Calculated properties

r²SCAN predicts that the (30-1) surface of Fe2InO4 in P2/c (ending in O (out of InO2) over Fe, O (out of InO2), Fe, O, InO (out of InO2), O, Fe, O, InO (out of InO2) and O) has an outer atoms move out from slab middle (O) of -0.17 Å.

r²SCAN predicts that the (100) face of CuB2S4O16 in P-1 (O-terminated, with O beneath) has an outer atoms move out from slab middle (O) of -0.03 Å.

r²SCAN predicts that the (001) surface of BaAg2GeS4 in I-42m (ending in half a plane of Ag over 2 S) has an outer atoms move out from slab middle (Ag) of -0.82 Å.

r²SCAN gives the (001) surface of Nb3Au2 in I4/mmm (ending in Au over Nb) an outer atoms move out from slab middle (Au) of -0.01 Å.

r²SCAN predicts that the (10-12) face of BaAlBO3F2 in P-62c (terminated by F (out of OF), with O (out of OF) and F beneath) has an outer atoms move out from slab middle (F) of -0.17 Å.

r²SCAN gives the (001) surface of AlTi2O5 in Cmcm (ending in Ti over O) an outer atoms move out from slab middle (Ti) of -0.38 Å.

r2SCAN+rVV10 gives the (10-1) face of Gd3CI3 in P21/m (terminated by 2 I, with Gd beneath) an outer atoms move out from slab middle (I) of -0.05 Å.

r²SCAN gives the (10-10) surface of CaAs2O6 in P-31m (ending in half a plane of CaO2 over As) an outer atoms move out from slab middle (O) of 0.00 Å and an outer atoms move out from slab middle (Ca) of -0.13 Å.

r²SCAN gives the (001) face of scheelite-type ReRbO4 (terminated by 2 O, with RbRe beneath) an outer atoms move out from slab middle (O) of -0.09 Å.

r²SCAN predicts that the (110) face of rock-salt LuSe (terminated by half a layer of LuSe, with LuSe beneath) has an outer atoms move out from slab middle (Lu) of -0.42 Å and an outer atoms move out from slab middle (Se) of 0.22 Å.

r2SCAN+rVV10 gives the (001) face of C12H6Li2O4 in P21/c (H-terminated, with O beneath) an outer atoms move out from slab middle (H) of 0.29 Å.

r²SCAN gives the (111) face of NiMn3N antiperovskite (terminated by half a layer of N, with Mn3Ni beneath) an outer atoms move out from slab middle (N) of -0.12 Å.

r²SCAN gives the (100) face of ReCeB4 in Pbam (terminated by B (out of CeReB), with B, CeRe (out of CeReB), B, B, B, B, CeReB, B, B, CeReB and B beneath) an outer atoms move out from slab middle (B) of -0.37 Å.

r2SCAN+rVV10 gives the (11-20) face of Cd2SeS in P3m1 (Cd2SeS-terminated, with Cd2SeS beneath) an outer atoms move out from slab middle (Se) of 0.34 Å and an outer atoms move out from slab middle (S) of -0.01 Å.

r²SCAN predicts that the (102) face of In6PtSr in P4/mmm (In-terminated, with In and In beneath) has an outer atoms move out from slab middle (In) of -0.33 Å.

r²SCAN predicts that the (112) face of Ir3RhNb4 in Pmmm (Ir3RhNb4-terminated, with Ir3RhNb4 beneath) has an outer atoms move out from slab middle (Ir) of -0.18 Å, an outer atoms move out from slab middle (Nb) of 0.08 Å and an outer atoms move out from slab middle (Rh) of -0.13 Å.